Calculated properties

stannite-type CdCu2S4Sn, +1.2% uniaxial strain along [001]
functional: r2SCAN
lowest zone-centre optic mode frequency (negative when imaginary): 61.48 cm-1

BMg3N3 [P4/mmm], +2.4% uniaxial strain along [001]
functional: r2SCAN
lowest zone-centre optic mode frequency (negative when imaginary): 154.7 cm-1
average lattice thermal conductivity at 300 K: 15.82 W m⁻¹ K⁻¹
in-plane (⊥ c) lattice thermal conductivity at 300 K: 17.75 W m⁻¹ K⁻¹
average κL at 300 K (isotopically pure): 16.27 W m⁻¹ K⁻¹

LaAuGa2 intermetallic [R-3m], +1.5% biaxial strain in the (0001) plane
functional: PET-MAD-S 1.6 (machine-learned potential)
lowest zone-centre optic mode frequency (negative when imaginary): 72.25 cm-1

Cs2KRhH6 (cesium potassium rhodium hydride) [Fm-3m]
functional: vdW-DF2
lowest zone-centre optic mode frequency (negative when imaginary): 73.04 cm-1

HfS3Se3Sn2 [P3m1]
functional: optB88-vdW
lowest zone-centre optic mode frequency (negative when imaginary): 21.64 cm-1

L12 InMg3
functional: HSE06
lowest zone-centre optic mode frequency (negative when imaginary): 127.2 cm-1

SrCoO6Br [P312], -0.5% uniaxial strain along [0001]
functional: r2SCAN
lowest zone-centre optic mode frequency (negative when imaginary): 128.6 cm-1
mean high-frequency relative permittivity: 5.112
polarization-averaged long-wavelength refractive index: 2.261

Sr2CaGaN3 (strontium calcium gallium nitride) [P4/mmm]
functional: LDA
lowest zone-centre optic mode frequency (negative when imaginary): 76.37 cm-1

WIrCu4 [F-43m]
functional: LDA
lowest zone-centre optic mode frequency (negative when imaginary): 103.7 cm-1

TiSn2Se6 (titanium tin selenide) [C2/m], -3% biaxial strain in the (001) plane
functional: LDA
lowest zone-centre optic mode frequency (negative when imaginary): 38.39 cm-1

Cd3MgSeTe3 [R3m], +1.2% shear strain between [11-20] and [0001]
functional: PBEsol
lowest zone-centre optic mode frequency (negative when imaginary): 23.43 cm-1

Sr2PtZn3 intermetallic [R-3m]
functional: HSE06
lowest zone-centre optic mode frequency (negative when imaginary): 45.19 cm-1

Ba3Ga2O6 (barium gallium oxide) [R-3c]
functional: SevenNet-0+D3(BJ) (machine-learned potential)
lowest zone-centre optic mode frequency (negative when imaginary): 55.03 cm-1

Co2NiCu3 [P3m1]
functional: EAM (force field)
lowest zone-centre optic mode frequency (negative when imaginary): 55.99 cm-1

FeB-type HfSi, +2.25% shear strain between [010] and [100]
functional: PET-MAD-S 1.6 (machine-learned potential)
lowest zone-centre optic mode frequency (negative when imaginary): 107.0 cm-1

Pd8Te (palladium telluride) [I4/mmm], +2% uniaxial strain along [001]
functional: GFN1-xTB (tight binding)
lowest zone-centre optic mode frequency (negative when imaginary): 82.95 cm-1

AuZn5 intermetallic [P-62m], -1% biaxial strain in the (0001) plane
functional: MACE-MPA-0 (machine-learned potential)
lowest zone-centre optic mode frequency (negative when imaginary): 52.54 cm-1

CuHg2InTe4 (copper mercury indium telluride) [Cm], +1.2% biaxial strain in the (010) plane
functional: r2SCAN
lowest zone-centre optic mode frequency (negative when imaginary): 20.49 cm-1

WMo2 intermetallic [Fmmm]
functional: vdW-DF2
lowest zone-centre optic mode frequency (negative when imaginary): 118.1 cm-1

SrSc2O4 (strontium scandium oxide) [Fd-3m]
functional: PBEsol
lowest zone-centre optic mode frequency (negative when imaginary): 150.2 cm-1
average lattice thermal conductivity at 300 K: 7.455 W m⁻¹ K⁻¹
average κL at 300 K (isotopically pure): 7.466 W m⁻¹ K⁻¹

In2AlNAs2 [I-4m2], +1% biaxial strain in the (001) plane
functional: PBEsol
lowest zone-centre optic mode frequency (negative when imaginary): 61.08 cm-1

CaCsFH2 [P4/mmm]
functional: PBEsol
lowest zone-centre optic mode frequency (negative when imaginary): 90.49 cm-1
mean high-frequency relative permittivity: 3.208
polarization-averaged long-wavelength refractive index: 1.791
birefringence (ne − no): -0.008

LiHfPtAl intermetallic [F-43m]
functional: PBEsol
lowest zone-centre optic mode frequency (negative when imaginary): 154.6 cm-1
mean high-frequency relative permittivity: 16.36
polarization-averaged long-wavelength refractive index: 4.045
birefringence (ne − no): 0.000

Y2ZnIn [Amm2]
functional: HSE06
lowest zone-centre optic mode frequency (negative when imaginary): 95.00 cm-1

AgCu5 intermetallic [Pmmm]
functional: PBEsol
lowest zone-centre optic mode frequency (negative when imaginary): 81.92 cm-1

WC-type MoP
functional: HSE06
lowest zone-centre optic mode frequency (negative when imaginary): 421.4 cm-1

Mn4Co4BiSb3 [P-43m]
functional: PBEsol
lowest zone-centre optic mode frequency (negative when imaginary): 88.92 cm-1

HfZrSi [P4/nmm], on the lattice of HfTiSi
functional: HISS
lowest zone-centre optic mode frequency (negative when imaginary): 115.3 cm-1

MoRu3Al2 [P4/mmm]
functional: HSE12s
lowest zone-centre optic mode frequency (negative when imaginary): 123.2 cm-1

ZrTiAu [I4mm]
functional: PET-OMat-S (machine-learned potential)
lowest zone-centre optic mode frequency (negative when imaginary): 104.8 cm-1

Hf2RuCu intermetallic [Fm-3m], -1.6% uniaxial strain along [110]
functional: r2SCAN
lowest zone-centre optic mode frequency (negative when imaginary): 116.3 cm-1

ordered Mg0.6Zn0.4Te [I-4m2]
functional: r2SCAN
lowest zone-centre optic mode frequency (negative when imaginary): 35.32 cm-1